DFT results

Q: What does DFT-r2SCAN give for alpha-ZnSO₄?
A: The C44 is 28.4 GPa, the C55 is 46.7 GPa and the C66 is 38.8 GPa.

Task: estimate the DFT-r2SCAN result for Ca3Ag3Zn2 in Cmcm.
Answer: C44 19.1 GPa, C55 20.0 GPa and C66 19.7 GPa

Q: What does DFT-r2SCAN give for pentlandite-type RhCo₈S₈?
A: The C11 is 237 GPa, the C12 is 56.1 GPa and the C44 is 60.5 GPa.

Q: What does DFT-r2SCAN give for A-site-ordered perovskite V₄Cu₃AgO₁₂?
A: The C11 is 440 GPa, the C12 is 142 GPa and the C44 is 96.4 GPa.

Task: estimate the r²SCAN+rVV10 and r²SCAN result for GaInTe₃ in Cc, #9.
Answer: C46 -5.4 GPa

Task: estimate the r²SCAN+rVV10 result for C₁₄H₁₈N₁₂O₈Zn in P1̄, #2.
Answer: C45 -5.1 GPa, C46 0.2 GPa and C56 2.8 GPa

Task: estimate the r²SCAN+rVV10 result for Tl₇Sb₂ in Im3̄m, #229.
Answer: C11 41.6 GPa, C12 27.4 GPa and C44 11.7 GPa

Q: What does DFT-r2SCAN give for ZnRuCoV in F4̄3m, #216?
A: The C11 is 306 GPa, the C12 is 160 GPa and the C44 is 116 GPa.

Task: estimate the DFT-r2SCAN result for Hf7P4 in C2/m.
Answer: C44 119 GPa, C55 91.5 GPa, C66 112 GPa, C15 -6.0 GPa, C25 6.9 GPa and C35 -1.5 GPa

Q: What does DFT-r2SCAN give for Ni6GaAl in P4/mmm?
A: The C11 is 273 GPa, the C12 is 168 GPa, the C13 is 168 GPa, the C33 is 274 GPa, the C44 is 144 GPa and the C66 is 144 GPa.

Q: What does DFT-r2SCAN give for ScY₄S₇ in Cm, #8?
A: The C11 is 134 GPa, the C12 is 53.9 GPa, the C13 is 60.7 GPa, the C22 is 165 GPa, the C23 is 46.8 GPa and the C33 is 135 GPa.

Q: What does DFT-r2SCAN give for Be₂Ru in P6₃/mmc, #194?
A: The C11 is 393 GPa, the C12 is 115 GPa, the C13 is 125 GPa, the C33 is 383 GPa and the C44 is 137 GPa.